Computed values

Within PBEsol, dhcp Pd is found to have a cell volume (4 atoms) of 58.58 Å³.

Sc6Ir5Pt (Cmmm) was studied in r2SCAN+SOC, where its cell volume equals 401.6 Å³, its number of formula units Z equals 2 and its volume per atom equals 16.73 Å³.

MgZrSe3 (I41/amd) was studied in r2SCAN+rVV10, where its cell volume equals 2040 Å³, its number of formula units Z equals 16 and its volume per atom equals 25.50 Å³.

Within r2SCAN, Na2InBO4 (I-4) is found to have a cell volume of 188.8 Å³ and a number of formula units Z of 2.

Within r2SCAN, face-centered cubic Ag is found to have a cell volume (4 atoms) of 69.15 Å³.

Within SevenNet-l3i5 (machine-learned potential), ScCu2O4 (I41/a) is found to have a cell volume (Z = 4) of 284.9 Å³.

Within PBEsol, GeSnO4 (P-6m2) is found to have a cell volume of 298.3 Å³, a number of atoms in the cell of 12 and a volume per atom of 24.85 Å³.

Within r2SCAN, MgCoPt2B (P4/mmm) is found to have a cell volume of 66.15 Å³ and a number of formula units Z of 1.

MgZrCo (Cmcm) was studied in PBEsol, where its cell volume (Z = 4) equals 216.3 Å³.

Within MACE-MPA-0 (machine-learned potential), ScPb2PS6 (Fm-3m) is found to have a cell volume (Z = 4) of 861.3 Å³.

Within MACE-MPA-0 (machine-learned potential), Sc2TiPd (P4/mmm) is found to have a cell volume (Z = 1) of 76.13 Å³.

CTi2 (P-3m1) was studied in r2SCAN, where its cell volume (3 atoms) equals 39.84 Å³.

Within MACE-MPA-0 (machine-learned potential), AuAgNi2In (R3m) is found to have a cell volume (hexagonal axes, 15 atoms) of 243.8 Å³.

Ta2Al3 (P4/m) was studied in rSCAN, where its cell volume equals 162.3 Å³ and its number of formula units Z equals 2.

Fe4As5O13 (P-1) was studied in r2SCAN (remark: not the ground state), where its cell volume equals 593.9 Å³ and its number of formula units Z equals 2.

Within PET-OMat-S (machine-learned potential), AuIn3As2Te2 (P-4m2) is found to have a cell volume (Z = 1) of 256.3 Å³ and a volume per atom of 32.04 Å³.

Within PBEsol, TiSiC2 (P-4m2) is found to have a cell volume (4 atoms) of 46.48 Å³ and a volume per atom of 11.62 Å³.

CdRh2 (Fd-3m) was studied in OFR2, where its cell volume equals 383.9 Å³ and its number of atoms in the cell equals 24.

In2Ga2AsSb3 (Pmm2) was studied in MACE-MPA-0+D3(BJ) (machine-learned potential), where its cell volume equals 241.0 Å³, its number of atoms in the cell equals 8 and its volume per atom equals 30.12 Å³.

Na2AgI4 (Cm) was studied in r2SCAN, where its cell volume equals 1022 Å³, its number of formula units Z equals 4 and its volume per atom equals 36.50 Å³.

Within PBE, sphalerite-type CdTe is found to have a cell volume of 291.2 Å³, a number of formula units Z of 4 and a volume per atom of 36.40 Å³.

zinc blende SiGe was studied in MS2, where its cell volume equals 169.8 Å³ and its number of formula units Z equals 4.

Within PBEsol, Ba3In3Ge2SbO14 (P321) is found to have a cell volume of 364.6 Å³ and a number of atoms in the cell of 23.

Within GFN1-xTB (tight binding), PtS2 (P-3m1) is found to have a cell volume (3 atoms) of 48.21 Å³.

Sn2GeSiO8 (Imm2) was studied in rigid-ion Morse (force field), where its cell volume equals 250.8 Å³ and its number of formula units Z equals 2.

Within r2SCAN, NbW (Amm2) is found to have a cell volume of 201.8 Å³ and a number of formula units Z of 6.

Within LDA, Tl3In2Cl2Br3 (Cm) is found to have a cell volume (Z = 2) of 637.4 Å³.

PdNi2AgIn2 (Cmmm) was studied in AM05, where its cell volume (12 atoms) equals 209.5 Å³.

Within r2SCAN+rVV10, CaLaCuTe3 (P21/m) is found to have a cell volume (12 atoms) of 376.3 Å³.

Within r2SCAN, MgZn2AlN3 (R3m) is found to have a cell volume (hexagonal axes) of 239.8 Å³ and a number of atoms in the cell of 21.

Within r2SCAN+rVV10, Ta2BS2 (R-3m) is found to have a cell volume (hexagonal axes) of 244.9 Å³, a number of formula units Z of 3 and a volume per atom of 16.33 Å³.

Zn3Se2S (I-4m2) was studied in PET-MAD-S 1.6 (machine-learned potential), where its cell volume equals 259.8 Å³ and its number of atoms in the cell equals 12.